DFT results

PBEsol+D3(BJ) run on AuZn2Ga (P4/mmm) finished: calculated band gap = 0.00 eV
r2SCAN shifted to the HSE06 gap run on NaDySiO4 (Pnma) finished: refractive index at long wavelengths = 1.67, electronic permittivity = 2.79, refractive index at 589 nm = 1.69, birefringence at long wavelengths = 0.031, birefringence at 589 nm = 0.033, Abbe number = 61
DFT-r2SCAN run on BiMgTaO5 (P21/c) finished: nearest neighbours (Ta–O) = 1.81 Å, nearest neighbours (Mg–O) = 2.02 Å, nearest neighbours (Bi–O) = 2.13 Å
r2SCAN+rVV10 run on Pm2TeS2 (P-3m1) finished: formation energy = -2.19 eV/atom
r2SCAN+rVV10 run on CrTeI (P3m1) finished: energy above hull = 0.0 meV/atom, cohesive energy = 3.11 eV/atom, density = 5.75 g/cm³, formation energy with spin-orbit coupling = -0.529 eV/atom
DFT-r2SCAN run on TmNiSi2 (Cmcm) finished: shear modulus = 71.3 GPa, Young's modulus = 182 GPa, Poisson ratio = 0.28, density = 7.54 g/cm³, hydrostatic bulk modulus = 136 GPa, universal anisotropy index = 0.32
PET-OMat-S (machine-learned potential) run on SnGe5S6 (P2/m) finished: volume = 21.0 Å³/atom
DFT-r2SCAN run on Er2MgGe2 (P4/mbm) finished: nearest neighbours (Ge–Ge) = 2.51 Å, nearest neighbours (Mg–Ge) = 2.84 Å, nearest neighbours (Er–Ge) = 2.91 Å
DFT-r2SCAN run on CePt3Al2 (P6/mmm) (remark: the magnetic order is undecided) finished: magnetic moment = 0.17 μB/atom
r2SCAN+rVV10 run on C22H16N2O8 (P-1) finished: field gradient Vzz (N) = 2.30 ×10²¹ V/m², field gradient's asymmetry (N) = 0.79, quadrupole coupling size (N) = 1.14 MHz, highest NQR line (N) = 1.08 MHz
r2SCAN with spin–orbit coupling run on CuAlGeTe4 (I-4) (remark: The undoped crystal's own electrons and holes change the coefficient by 10 μV/K or more up to 10¹⁸ per cm³ at 300 K, up to 10¹⁹ at 600 K and up to 10²⁰ at 900 K, and the second set's often at heavier doping and lower temperature too. Those values hang on the gap, and on giving electrons and holes the same relaxation time. r2SCAN usually makes a gap too narrow. HSE06 gives these bands a gap of 0.56 eV) finished: undoped Seebeck coefficient with scattering by density of states (300 K) = 102 μV/K, undoped Seebeck coefficient with scattering by density of states (600 K) = -31 μV/K, undoped Seebeck coefficient with scattering by density of states (900 K) = -52 μV/K
DFT-r2SCAN run on MgRuP (P-62m) finished: absorption of a small sphere in water (400 to 700 nm) = 15 μm²/μm³, absorption of a small sphere in water (700 to 1350 nm) = 5.6 μm²/μm³
HISS run on high-temperature La2WO6, ε_biax = -2.25% in the (001) plane finished: electron effective mass = 1.39 m_e
r2SCAN with HSE06 band edges run on film of lanthanum monotelluride on Ga2AsP(001) (remark: this method failed its lab check) finished: electron barrier = 0.90 eV, hole barrier = 0.91 eV
DFT (LDA) run on GaB2As2Sb (100) surface (Imm2), 3.5 Å thin film finished: surface electron affinity = 3.90 eV
r2SCAN with HSE06 band edges run on YF3 (P63/m), vacancy on the fluorine sublattice (V(F)) finished: emission width at 300 K (hole capture at charge 0) = 0.80 eV